Computed values

* EuBi3V4O16 (P-4m2): r2SCAN net magnetic moment 0.2 μB per atom
* Al6Am4O12Se (I-43m): r2SCAN net magnetic moment 0.0 μB per atom
* MgIn4Te4 (R-3m): PBEsol net magnetic moment 0.0 μB per atom
* K2Nb3Br9 (C2/m): HSEsol net magnetic moment 0.0 μB per atom
* TaMn2Pt9 (P4/mmm): r2SCAN net magnetic moment 0.8 μB per atom
* MgZnScAlS5 (P3m1): optB86b-vdW net magnetic moment 0.0 μB per atom
* Fe3O4 (P21): r2SCAN+U net magnetic moment 0.7 μB per atom [experimental value: Fe3O4 (inverse spinel, Fd-3m): saturation moment per atom = 0.586 μB (low temperature)]
* CaNiMnO(PO4)2 (Pnma): r2SCAN+U net magnetic moment 0.1 μB per atom
* FeIr3Al2 (P4/mmm): r2SCAN net magnetic moment 0.7 μB per atom
* KRuIO6 (P312): r2SCAN net magnetic moment 0.2 μB per atom
* ordered K1.5Na0.5PuO3 (C2/m): r2SCAN net magnetic moment 0.7 μB per atom
* CoAgNi5 (R3m): PBEsol net magnetic moment 0.6 μB per atom
* La5In3S (P-1): r2SCAN net magnetic moment 0.1 μB per atom
* Au4Al3 (I4/mmm): r2SCAN net magnetic moment 0.0 μB per atom
* La3Fe7Ga2 (R-3m): r2SCAN net magnetic moment 0.0 μB per atom
* AlSbTe3 (P-3m1): rev-vdW-DF2 net magnetic moment 0.0 μB per atom